Calculated properties

Ta11Li60AsO60 (C2/m, no. 12)
functional: r2SCAN
unit-cell volume: 2534 Å³
number of atoms in the cell: 264

B3 MgTe
functional: RPBE
unit-cell volume: 286.9 Å³
number of atoms in the cell: 8

NbTaSr2O7 (Amm2, no. 38)
functional: SevenNet-l3i5 (machine-learned potential)
unit cell volume: 638.8 Å³
number of atoms in the cell: 44

CdPt6Li (P4/mmm, no. 123)
functional: PBEsol
cell volume (8 atoms): 118.8 Å³

SnAu3La (Cmcm, no. 63)
functional: r2SCAN
unit cell volume: 468.8 Å³
number of formula units Z: 4

GaInCuLiTe4 (I-4, no. 82)
functional: PBEsol
unit cell volume (Z = 2): 467.7 Å³
volume per atom: 29.23 Å³

TiMnCl6 (P-31m, no. 162)
functional: r2SCAN+U+rVV10
unit cell volume (Z = 1): 200.6 Å³

AuCu5AgIn2 (Cm)
functional: r2SCAN
cell volume V: 268.6 Å³
number of formula units Z: 2

ThLa2 (I4/mmm, no. 139)
functional: r2SCAN+rVV10
unit cell volume: 206.2 Å³
number of atoms in the cell: 6

HgCdSeTe (P4/mmm)
functional: PET-OMat-S (machine-learned potential)
cell volume V: 106.5 Å³
number of formula units Z: 1
volume per atom: 26.62 Å³

Cu5Ni6Ru (Immm, no. 71)
functional: r2SCAN
remark: doubtful
unit cell volume (24 atoms): 268.4 Å³
volume per atom: 11.18 Å³

PdOsHf2P2 (P-4m2, no. 115)
functional: HSE06
unit cell volume (Z = 1): 105.8 Å³